DFT-r2SCAN predicts that RbO$_3$ (rubidium ozonide) [P2$_1$/c] has a unit-cell volume (16 atoms) of 283.2 Å³.

DFT-r2SCAN predicts that CuAu-ordered CGSe has a unit-cell volume of 87.16 Å³ and a number of atoms in the cell of 4.

PET-OMAD-S (machine-learned potential) predicts that Zr$_3$CN$_2$ [C2/m] has a unit-cell volume (Z = 4) of 290.4 Å³.

DFT-r2SCAN predicts that TiTe (titanium(II) telluride) [P-6m2] has a unit-cell volume (2 atoms) of 42.48 Å³.

r2SCAN+rVV10 predicts that Rb$_3$Na$_3$MgI$_8$ [R-3m] has a unit-cell volume (hexagonal axes, 45 atoms) of 1851 Å³.

DFT-r2SCAN gives Tm2GeO5 [Pnma] a unit-cell volume of 398.7 Å³ and a number of formula units Z of 4.

r2SCAN+rVV10 gives HfGe$_3$O$_8$ [Cmmm] a unit-cell volume (Z = 2) of 242.9 Å³.

DFT-r2SCAN predicts that W2CrB4 [Immm] has a unit-cell volume of 130.8 Å³ and a number of formula units Z of 2.

DFT-PBEsol predicts that wurtzite indium mononitride has a unit-cell volume (4 atoms) of 61.57 Å³ and a volume per atom of 15.39 Å³.

mBEEF predicts that Ba2SrCaC4O12 [Pm] has a unit-cell volume of 289.3 Å³ and a number of atoms in the cell of 20.

DFT (LDA) gives TiAu$_4$ [I4/m] a unit-cell volume of 163.4 Å³ and a number of formula units Z of 2.

DFT-PBE gives Pd2Sn [Pnma] a unit-cell volume of 207.4 Å³, a number of formula units Z of 4 and a volume per atom of 17.28 Å³.

DFT-r2SCAN gives Pb$_2$PaO$_4$Cl [P4/mmm] a unit-cell volume of 137.7 Å³, a number of atoms in the cell of 8 and a volume per atom of 17.21 Å³.

r2SCAN+U gives SrBiFe3O7 [P21] a unit-cell volume (24 atoms) of 354.2 Å³ and a volume per atom of 14.76 Å³.

r2SCAN+U predicts that spinel MnIn$_2$O$_4$ has a unit-cell volume of 740.9 Å³ and a number of atoms in the cell of 56.

DFT-PBEsol predicts that SrAg$_2$SiSSe$_3$ [P1] has a unit-cell volume of 187.0 Å³ and a number of atoms in the cell of 8.

DFT-r2SCAN gives SmZn$_{12}$ [I4/mmm] a unit-cell volume of 396.5 Å³ and a number of atoms in the cell of 26.

r2SCAN+rVV10 predicts that GaGe$_3$Cl$_7$ [C2/m] has a unit-cell volume (Z = 2) of 524.3 Å³.

DFT-r2SCAN gives K$_4$Ce$_3$O$_7$(O$_2$) [Cm] a unit-cell volume (32 atoms) of 542.4 Å³.

DFT-PBEsol gives Ge$_3$C$_4$ [C2/m] a unit-cell volume (28 atoms) of 312.9 Å³.

MACE-MPA-0 (machine-learned potential) predicts that Hf2TiRu4Al [Pmmm] has a unit-cell volume of 124.6 Å³ and a number of atoms in the cell of 8.

DFT-PBEsol predicts that MnPdNi$_5$ [Imm2] has a unit-cell volume of 159.7 Å³ and a number of formula units Z of 2.

DFT-r2SCAN predicts that PbCu$_2$SeS$_2$ [Cmc2$_1$] has a unit-cell volume (24 atoms) of 532.6 Å³.

DFT-r2SCAN gives Ca$_4$MgZnIn$_2$ [R-3m] a unit-cell volume (hexagonal axes) of 665.0 Å³ and a number of formula units Z of 3.

DFT-r2SCAN predicts that EuCo$_2$Si$_2$ [I4/mmm] has a unit-cell volume of 152.6 Å³, a number of formula units Z of 2 and a volume per atom of 15.26 Å³.

r2SCAN+rVV10 gives CdBeSe$_2$ [I-42d] a unit-cell volume of 350.2 Å³, a number of atoms in the cell of 16 and a volume per atom of 21.89 Å³.

rigid-ion Morse (force field) gives SnO$_2$ (tin(IV) oxide) [P4$_2$/nmc] a unit-cell volume of 70.58 Å³ and a number of formula units Z of 2.

DFT-r2SCAN gives MgCdZn2Te4 [I-42m] a unit-cell volume (16 atoms) of 503.2 Å³.

DFT-r2SCAN predicts that NaCdBr3 [R-3] has a unit-cell volume (hexagonal axes) of 876.1 Å³, a number of formula units Z of 6 and a volume per atom of 29.20 Å³.

DFT-r2SCAN gives MnP-type platinum monogermanide a unit-cell volume of 131.4 Å³, a number of formula units Z of 4 and a volume per atom of 16.43 Å³.

vdW-DF3-opt1 predicts that MgHg$_2$Zn$_3$Te$_6$ [P3m1] has a unit-cell volume (12 atoms) of 376.2 Å³.

PET-OMat-S (machine-learned potential) predicts that ordered Hf$_{0.75}$Zr$_{0.25}$N [Pm-3m] has a unit-cell volume (8 atoms) of 94.14 Å³.